{"formula": "CrCo2Ru intermetallic", "sg": "No. 123", "xc": "r2SCAN", "resistivity × MFP, worst axis [×10⁻¹⁶ Ω m²]": 11.3, "degree of transport spin polarisation [%]": -30}
{"formula": "calcium rhodium platinum phosphide (Ca2RhPtP2)", "sg": "No. 26", "xc": "r2SCAN", "resistivity × MFP, worst axis [×10⁻¹⁶ Ω m²]": 32.7}
{"formula": "TiCrB3", "sg": "Cmcm", "xc": "r2SCAN", "resistivity × MFP, worst axis [×10⁻¹⁶ Ω m²]": 19.4}
{"formula": "Au2GeTe4Zn", "sg": "No. 121", "xc": "r2SCAN+rVV10", "resistivity × MFP, worst axis [×10⁻¹⁶ Ω m²]": 147}
{"formula": "gold antimonide (Au4Sb)", "sg": "No. 74", "xc": "r2SCAN", "resistivity × MFP, worst axis [×10⁻¹⁶ Ω m²]": 25.5}
{"formula": "titanium zinc carbide (Ti3ZnC)", "sg": "No. 12", "xc": "r2SCAN", "resistivity × MFP, worst axis [×10⁻¹⁶ Ω m²]": 32.4}
{"formula": "Na3Hg2 intermetallic", "sg": "No. 136", "xc": "r2SCAN", "resistivity × MFP, worst axis [×10⁻¹⁶ Ω m²]": 30.4}
{"formula": "Y3PdZn intermetallic", "sg": "No. 69", "xc": "r2SCAN", "resistivity × MFP, worst axis [×10⁻¹⁶ Ω m²]": 47.6, "degree of transport spin polarisation [%]": -15}
{"formula": "nickel palladium phosphide (Ni2PdP)", "sg": "No. 63", "xc": "r2SCAN", "resistivity × MFP, worst axis [×10⁻¹⁶ Ω m²]": 17.2}
{"formula": "Y2Co intermetallic", "sg": "No. 12", "xc": "r2SCAN", "resistivity × MFP, worst axis [×10⁻¹⁶ Ω m²]": 59.7}
{"formula": "Ca3Pt2Au intermetallic", "sg": "No. 65", "xc": "r2SCAN", "resistivity × MFP, worst axis [×10⁻¹⁶ Ω m²]": 19.6}
{"formula": "MgRhAg2 intermetallic", "sg": "No. 123", "xc": "r2SCAN", "resistivity × MFP, worst axis [×10⁻¹⁶ Ω m²]": 12.5}
{"formula": "actinium nickel iodide (Ac2Ni2I)", "sg": "No. 187", "xc": "r2SCAN+rVV10", "resistivity × MFP, worst axis [×10⁻¹⁶ Ω m²]": 61.1}
{"formula": "TmNiAl2 intermetallic", "sg": "No. 63", "xc": "r2SCAN", "resistivity × MFP, worst axis [×10⁻¹⁶ Ω m²]": 25.5}
{"formula": "DyPdTl", "sg": "P-62m", "xc": "r2SCAN", "resistivity × MFP, worst axis [×10⁻¹⁶ Ω m²]": 31.6}
{"formula": "HfZr4", "sg": "Imma", "xc": "r2SCAN", "resistivity × MFP, worst axis [×10⁻¹⁶ Ω m²]": 16.4}
{"formula": "Ca12MgAg5 intermetallic", "sg": "No. 71", "xc": "r2SCAN", "resistivity × MFP, worst axis [×10⁻¹⁶ Ω m²]": 25.3}
{"formula": "DyZn5Al3 intermetallic", "sg": "No. 139", "xc": "r2SCAN", "resistivity × MFP, worst axis [×10⁻¹⁶ Ω m²]": 29.9}
{"formula": "CeNi5Sn intermetallic", "sg": "No. 194", "xc": "r2SCAN", "resistivity × MFP, worst axis [×10⁻¹⁶ Ω m²]": 30.0}
{"formula": "yttrium scandium germanide (Y3Sc2Ge3)", "sg": "No. 193", "xc": "r2SCAN", "resistivity × MFP, worst axis [×10⁻¹⁶ Ω m²]": 48.1, "degree of transport spin polarisation [%]": 60}
{"formula": "AgAu2Bi intermetallic", "sg": "No. 123", "xc": "r2SCAN", "resistivity × MFP, worst axis [×10⁻¹⁶ Ω m²]": 12.1}
{"formula": "CeNi2Al5 intermetallic", "sg": "No. 71", "xc": "r2SCAN", "resistivity × MFP, worst axis [×10⁻¹⁶ Ω m²]": 24.4}
{"formula": "YMg3Rh4 intermetallic", "sg": "No. 123", "xc": "r2SCAN", "resistivity × MFP, worst axis [×10⁻¹⁶ Ω m²]": 10.4}
{"formula": "Sc4CoGa3 intermetallic", "sg": "No. 123", "xc": "r2SCAN", "resistivity × MFP, worst axis [×10⁻¹⁶ Ω m²]": 168}
{"formula": "barium magnesium platinum oxide (Ba3MgPt2O9)", "sg": "No. 194", "xc": "r2SCAN", "resistivity × MFP, worst axis [×10⁻¹⁶ Ω m²]": 92.4, "degree of transport spin polarisation [%]": -99}
{"formula": "CaAu2In5 intermetallic", "sg": "No. 71", "xc": "r2SCAN", "resistivity × MFP, worst axis [×10⁻¹⁶ Ω m²]": 23.9}
{"formula": "MgPd2Al2 intermetallic", "sg": "No. 127", "xc": "r2SCAN", "resistivity × MFP, worst axis [×10⁻¹⁶ Ω m²]": 19.0}
{"formula": "B2CFe2Y", "sg": "No. 139", "xc": "r2SCAN", "resistivity × MFP, worst axis [×10⁻¹⁶ Ω m²]": 67.8}
{"formula": "Sc11Pt4Au9", "sg": "Cmmm", "xc": "r2SCAN", "resistivity × MFP, worst axis [×10⁻¹⁶ Ω m²]": 19.7}
{"formula": "La2Rh3GaSi4", "sg": "P-4m2", "xc": "r2SCAN", "resistivity × MFP, worst axis [×10⁻¹⁶ Ω m²]": 32.0}
{"formula": "lanthanum copper silicide (La8CuSi2)", "sg": "No. 12", "xc": "r2SCAN", "resistivity × MFP, worst axis [×10⁻¹⁶ Ω m²]": 41.6}